With DFT (r2SCAN), we obtain for tetragonal Cd<sub>2</sub>CuZnO<sub>4</sub> (#111) (remark: doubtful: it relaxed to a cell whose proportions differ from the given one's by over 8%) a volume of the conventional unit cell (Z = 1) of 102.8 Å³ and a volume per atom of 12.86 Å³.
With SevenNet-l3i5 (machine-learned potential), we obtain for Co2PtAl2 (I4/mmm) a unit cell volume (10 atoms) of 124.3 Å³.
With DFT (r2SCAN), we obtain for monoclinic Sc<sub>4</sub>N (#12) a unit-cell volume of 2320 Å³ and a number of formula units Z of 24.
Calculations on hexagonal Hf<sub>5</sub>Ge<sub>3</sub> (#193) with DFT (r2SCAN) yield a cell volume V (16 atoms) of 301.8 Å³.
Calculations on trigonal Ti<sub>7</sub>N<sub>8</sub> (#164) with DFT (r2SCAN) yield a unit-cell volume of 143.7 Å³, a number of atoms in the cell of 15 and a volume per atom of 9.580 Å³.
Calculations on Pd2GeSi (Pmn21) with PET-OMat-S (machine-learned potential) yield a conventional cell volume of 126.7 Å³ and a number of formula units Z of 2.
Calculations on Fe2TcBr8 (C2/m) with r2SCAN+U+rVV10 yield a unit cell volume of 647.2 Å³ and a number of atoms in the cell of 22.
Calculations on La7Y2 (P-62m) with DFT (r2SCAN) yield a cell volume V of 334.0 Å³ and a number of atoms in the cell of 9.